| Compound | Space group | System | Method | Result | experimental value |
|---|---|---|---|---|---|
| Mg6Ir3Zn | C2/m | - | r2SCAN meta-GGA | number of 5d electrons per iridium atom in filled states 8.5; barycentre of the filled part of the Ir 5d band referenced to the Fermi energy -2.85 eV; number of 3d electrons per zinc atom in filled states 10; barycentre of the filled part of the Zn 3d band referenced to the Fermi energy -7.41 eV | - |
| Er2Ga10Os3 | P4/mbm, no. 127 | - | r2SCAN meta-GGA | Er 5d contribution to N(E_F) in states per eV per Er atom 0.15; Os 5d contribution to N(E_F) in states per eV per Os atom 0.40; Ga 4s contribution to N(E_F) in states per eV per Ga atom 0.018; Ga 4p contribution to N(E_F) in states per eV per Ga atom 0.11 | - |
| MoO6Sr2Ti | C2/m, no. 12 | - | r2SCAN+U | magnetic moment 0.00 μB/atom | - |
| Cs3GeSe3 | C2/m, no. 12 | - | r2SCAN+rVV10 | energy above hull (E_hull) 0.0 meV atom⁻¹; cohesive energy per atom 3.28 eV atom⁻¹; volumetric mass density 4.41 g/cm3 | - |
| ZrS3 | P21/m | -3.6% biaxial strain in the (001) plane, other dimensions held | B1WC | theoretical direct band gap 1.631 eV | unstrained ZrS3 (ZrSe3 type, P21/m): smallest direct gap 2.57 eV (single crystal, E perpendicular to b, optical absorption) |
| Ga8Ir2Mn | C2/m, no. 12 | - | r2SCAN meta-GGA | formation energy -0.24 eV atom⁻¹ | - |
| SSbSc2 | Pnma, no. 62 | - | r2SCAN+rVV10 | magnetic moment 0.00 μB/atom | - |
| Ag6Ga3Mg2 | P-1, no. 2 | - | r2SCAN meta-GGA | electronic DOS at the Fermi energy 0.24 per eV per atom | - |